Calculated properties

## ω-Zr
DFT-r2SCAN results
√⟨u_c²⟩ of Zr at 298 K: 0.076 angstrom
√⟨u_⊥c²⟩ of Zr at 298 K: 0.085 angstrom

## Cd(0001) on SrMoO4(001) (scheelite structure)
r2SCAN+rVV10 with HSE06 band edges results
Schottky barrier height for electrons: 0.823 eV

## CeAuZn (Pnma)
DFT-r2SCAN results
EFG tensor eigenvalue Vzz for Zn: 6.84 ×10²¹ V/m²
asymmetry parameter of the electric field gradient at Zn: 0.02
absolute value of eQV_zz/h at the zinc nucleus: 20.2 MHz
max. NQR freq. (Zn): 6.06 MHz

## hexagonal WMo3S8 (P-6m2)
r2SCAN+rVV10 results
energy above hull (E_hull): 0.0 meV per atom
cohesive energy per atom: 5.22 eV per atom
density ρ: 5.57 g/cm³
formation energy with SOC: -0.965 eV per atom

## hexagonal ScHf(10-11) (P-6m2)
DFT-r2SCAN results
surface formation energy: 1.57 J/m²

## monoclinic Ba3Au4P2 (C2/m)
r2SCAN+rVV10 results
5p orbital population per Ba atom (occupied states): 6.0
DOS-weighted average of E − EF over occupied Ba 5p states: -13.62 eV
5d orbital population per Au atom (occupied states): 9.7
DOS-weighted average of E − EF over occupied Au 5d states: -4.65 eV
3p orbital population per P atom (occupied states): 4.4
DOS-weighted average of E − EF over occupied P 3p states: -2.82 eV

## rhombohedral Sn3TeSe5 (R3)
optPBE-vdW results
V/N: 28.9 Å³/atom

## BaCaFeSe3 (Cmcm)
DFT-HSE06 results
computed Eg: 2.43 eV

## monoclinic LiSr2LaTe4 (P2/m)
r2SCAN+rVV10 results
ΔEf: -1.78 eV per atom

## Na3La2CeS6 (C2/m)
r2SCAN+rVV10 results
dNN(Ce–S): 2.86 angstrom
dNN(La–S): 2.89 angstrom
dNN(Na–S): 2.95 angstrom

## cubic La2MgAl (Fm-3m)
DFT-r2SCAN results
spectral reflectance R(λ) at 450 nm: 66 %
spectral reflectance R(λ) at 550 nm: 58 %
spectral reflectance R(λ) at 633 nm: 60 %
spectral reflectance R(λ) at 650 nm: 60 %

## monoclinic Co3Mn7O11 (Pm)
r2SCAN+U results
remark: the magnetic order is undecided
net spin moment: 0.33 μB per atom

## CaPt5 (P6/mmm)
DFT-r2SCAN results
high-frequency edge of the phonon DOS: 247 cm⁻¹
phonon band centre: 122 cm⁻¹
Debye temperature from the mean phonon frequency: 234 K
widest phononic band gap: 0 cm⁻¹
zero-point energy: 22.7 meV per atom
isochoric specific heat capacity (298 K): 0.142 J g⁻¹ K⁻¹

## FeMn (Pmma)
MACE-MPA-0 (machine-learned potential) results
V/N: 10.4 Å³/atom

## tetragonal EuAg2Si2 (I4/mmm)
DFT-r2SCAN results
electronic density of states at the Fermi level N(EF): 0.44 per eV per atom

## ScRuRhGa (F-43m)
PET-OMat-S (machine-learned potential) results
V/N: 15.2 Å³/atom

## monoclinic PbMg4Zn14Sn3Te2O32 (C2)
DFT-HSE06 results
computed Eg (with SOC): 3.00 eV
density ρ: 6.06 g/cm³
signed distance to the hull of all other phases (positive above): 18 meV per atom

## monoclinic Ag2Mn2GeS6 (C2/m)
DFT-r2SCAN results
B/G: 2.06
compressional wave velocity: 3.93 km s⁻¹
sound velocity vT (shear mode): 2.13 km s⁻¹
mean acoustic wave velocity: 2.38 km s⁻¹
TD: 263 K
minimum lattice thermal conductivity: 0.63 W/(m·K)

## triclinic CaBi6V4O20 (P-1), mobile electrons
r2SCAN with spin–orbit coupling results
remark: The electrons are so heavy that they may hop rather than move in bands, which the calculation assumes
peak thermoelectric power factor per relaxation time at 300 K: 5.2 ×10¹⁰ W/(m K² s)
peak thermoelectric power factor per relaxation time at 600 K: 4.5 ×10¹⁰ W/(m K² s)
peak thermoelectric power factor per relaxation time at 900 K: 4.5 ×10¹⁰ W/(m K² s)

## hexagonal Y12Mn5C15 (P-62m)
DFT-r2SCAN results
elastic shear modulus: 75 GPa
elastic modulus (E): 185 GPa

## tetragonal Rh2Cu3 (I4/mmm), under an applied pressure of 4 GPa
DFT-PBEsol results
frequency of the lowest Γ-point optical mode (negative values denote imaginary frequencies): 101.1 cm⁻¹

## orthorhombic Cd3Zn2Se2Te3(100) (Imm2), 8.7 Å thin film
HISS results
remark: doubtful: it includes the strain energy of another functional's geometry
surface formation energy: 0.26 J/m²

## BaPb2(CO3)2F2 (R-3m)
r2SCAN+rVV10 results
remark: without LO-TO splitting
ω_max(Γ): 1444 cm⁻¹

## CaCu5-type LaNi5
rVV10 results
spin contribution to the Ni magnetic moment: 0.37 μB

## monoclinic AmI5 (Cm)
DFT-HSE06 results
computed minimum vertical gap between the valence and conduction bands: 1.00 eV

## alpha-Mg3As2, at a temperature of 600 K
DFT-r2SCAN results
median heat-carrier speed: 2.7 km s⁻¹
τ_median of heat-conducting phonons: 12 ps

## C14H9ClF2O2S (P-1)
DFT-r2SCAN results
r2SCAN-calculated gap in the absence of spin-orbit effects: 3.48 eV

## tetragonal Nb3S (I-42m)
DFT-r2SCAN results
product of resistivity and electron mean free path along the least favourable axis: 34.5 ×10⁻¹⁶ Ω m²

## monoclinic Rb2FeI4 (P21)
r2SCAN+U+rVV10 results
EFG tensor eigenvalue Vzz for Fe: 19.1 ×10²¹ V/m²
asymmetry parameter of the electric field gradient at Fe: 0.05

## rhombohedral Cu4Zr7S16 (R3m), Cl_S, 9b site (0.17, 0.83, 0.02), under growth conditions most favorable to the defect
r2SCAN with HSE06 band edges results
formation energy with the Fermi level at midgap: -0.30 eV

## In2B2Al3Sb7 (R3m)
PET-OMat-S (machine-learned potential) results
frequency of the lowest Γ-point optical mode (negative values denote imaginary frequencies): 23.57 cm⁻¹

## LuAu2 (I4/mmm)
PET-OMat (a learned potential that was trained on PBE), at its own relaxed structure and not DFT's results
V/N: 20.1 Å³/atom